Simulation summary

Ga₂Al₃P₄As in Cm by PET-MAD-S 1.6 (machine-learned potential) -> cell volume 417.1 Å³, number of formula units Z 2
MgPtIn in F4̄3m by LAK -> unit-cell volume (Z = 4) 262.4 Å³
HgZn₃S₂Se₂ in Pm by MACE-MPA-0 (machine-learned potential) -> unit cell volume 188.9 Å³, number of formula units Z 1, volume per atom 23.61 Å³
Li₈H₆O₆BrCl in Pm by SevenNet-0 (machine-learned potential) -> cell volume V (Z = 1) 263.2 Å³
HgPb₃S₃Se in Pmmm by r2SCAN meta-GGA -> unit cell volume (Z = 1) 207.4 Å³, volume per atom 25.93 Å³
Cs₂PtF₄Cl₂ in I4/mmm by DFT (PBEsol) -> conventional cell volume (Z = 2) 410.4 Å³
BeCdSe₂ in C2 by TM -> cell volume (8 atoms) 176.5 Å³
SrSiS₃ in Pm3̄m by SevenNet-l3i5 (machine-learned potential) -> volume of the unit cell 104.0 Å³, number of formula units Z 1, volume per atom 20.79 Å³